DFT results

Compound; Space group; Case; Theory; Lowest zone-center optical phonon frequency (negative if imaginary) [cm^-1]
tetragonal CoPdNi₂; P4/mmm; -; PET-OMat-S (machine-learned potential); 144.8
trigonal Ga₃AlP₂Sb₂; P3m1; -1% uniaxial strain along [11-20]; r²SCAN; 43.11
trigonal HfZr₂C₃; P3m1; +1.6% biaxial strain in the (0001) plane, other dimensions held; SevenNet-l3i5 (machine-learned potential); 78.79
orthorhombic PdPt₅Ag₂; Immm; -; HSE06; 79.32